Computed values

According to r2SCAN+rVV10, Au2 Bi1 Sn1 [Pmmn] has a computed band gap of 0.00 eV.

At the HSE06 level, Ag1 Cd1 F6 Sr1 [C2] shows a computed band gap of 2.90 eV.

At the HSE06 level, B3 C1 La2 [Imm2] shows a computed band gap of 0.00 eV.

At the optB86b-vdW level, As2 Ge1 Mn1 [I-42d] shows a computed band gap of 0.50 eV.

According to HSE06, Au2 La1 Rh1 [P4/mmm] has a computed band gap of 0.00 eV.

According to SCAN+rVV10, Ba2 O6 Pb1 Pt2 Sr1 [Cm] has a computed band gap of 0.78 eV.

According to HSE06, Au1 K1 O8 S2 [C2/c] has a computed band gap of 3.15 eV.

At the r2SCAN+rVV10 level, La4BiSbS2 [P2/m] shows a computed band gap of 0.00 eV.

According to PBEsol+DMFT, Co2 Fe1 Si1 [P4/mmm] has a computed band gap of 0.00 eV.

At the r²SCAN level, Cr7 Si1 [Pm-3] shows a computed band gap of 0.00 eV.

According to HSE06, Ge1 O5 Sr3 [I4cm] has a computed band gap of 4.45 eV.

At the r²SCAN level, Au1 Cu3 Pd1 [Cm] (at 4 GPa) shows a computed band gap of 0.00 eV.